GGA-PBEsol gives GaAlSe₃ in #9 (cell parameters taken from GaAlS₃) a static permittivity of 12.1.

r2SCAN meta-GGA predicts that Li₈N₂Te in #109 has a static permittivity of 15.1.

HSEsol predicts that MgAl₂Te₄ in #82 has a static permittivity of 8.5.

GGA-PBEsol gives RbNaPtC2 in P3m1 (remark: doubtful) a static permittivity of 23.0.

GGA-PBEsol gives CaMgTl2Cl6 in R-3 a static permittivity of 16.6.

r2SCAN meta-GGA gives MgAlO(PO₄) in #14 a static permittivity of 5.2.

PBE0 predicts that BaCa₂Y₆O₁₂ in #174 has a static permittivity of 22.1.

GGA-PBEsol predicts that Ba₂Y₂O₅ in #12 (ε = -4.5% along [100], all other strain components zero) has a static permittivity of 15.5.